Computed values

Within first-order quasi-harmonic phonons in HSE06 (with r2SCAN's k-mesh correction), MgGeAs2 (I-42d) is found to have a HSE06 equilibrium volume at room temperature with phonon contributions of 24.84 A^3/atom, a HSE06 share of the thermal expansion from γ > 0 modes offset by γ < 0 modes at room temperature of 29 %, an αa(300 K) from HSE06 of 7.2 ppm/K, a b-axis CTE (HSE06, 300 K) of 7.2 ppm/K, a HSE06 αc at room temperature of 0.7 ppm/K and a lowest eigenvalue of the HSE06 thermal expansion tensor αij at room temperature of 0.7 ppm/K.